NiCl₂·2H₂O in C2/m was studied in r2SCAN+U+rVV10, where its energy above the ground-state hull equals 3 meV per atom and its crystallographic density Dx equals 2.66 g/cm^3. In the lab, it shows a density of 2.622 g/cm³ (single crystal, direct density measurement).

Within r²SCAN, NpPS₄ in I4₁/acd is found to have an energy above the ground-state hull of 0.0 meV per atom, a cohesive energy of the solid of 4.42 eV atom⁻¹, a crystallographic density Dx of 4.53 g/cm^3 and a ΔEf with SOC of -1.121 eV atom⁻¹.

Na₃BO₃ in P2₁/c was studied in r²SCAN, where its energy above the ground-state hull equals 0.0 meV per atom, its cohesive energy of the solid equals 4.70 eV atom⁻¹ and its crystallographic density Dx equals 2.54 g/cm^3.

Within r2SCAN+rVV10, Y₃InTe₆ in Cmc2₁ is found to have an energy above the ground-state hull of 50 meV per atom, a cohesive energy of the solid of 4.39 eV atom⁻¹, a crystallographic density Dx of 5.78 g/cm^3 and a ΔEf with SOC of -1.311 eV atom⁻¹.

HgN2F2 in C2/m was studied in r2SCAN+rVV10, where its energy above the ground-state hull equals 73 meV per atom, its cohesive energy of the solid equals 3.36 eV atom⁻¹, its crystallographic density Dx equals 5.33 g/cm^3 and its ΔEf with SOC equals -0.929 eV atom⁻¹.

Within r2SCAN+rVV10, Fr₂KTaPo₄ in I4̄2m (remark: One compound that might be among its lowest competing phases, Ta21Po13 (structure by analogy, space group P6mm, with 136 atoms in its primitive cell), went uncalculated, so the energy above the hull may be too low) is found to have an energy above the ground-state hull of 24 meV per atom.

Within r²SCAN, CsKCdF₄ in I4mm is found to have an energy above the ground-state hull of 32 meV per atom, a cohesive energy of the solid of 3.63 eV atom⁻¹ and a crystallographic density Dx of 4.34 g/cm^3.

Within r2SCAN+rVV10, Lu₂SiAt₂ in R3̄m is found to have an energy above the ground-state hull of 0.0 meV per atom, a crystallographic density Dx of 8.32 g/cm^3, a ΔEf with SOC of -0.985 eV atom⁻¹ and a DOS at the Fermi level (SOC included) of 0.08 per eV per atom.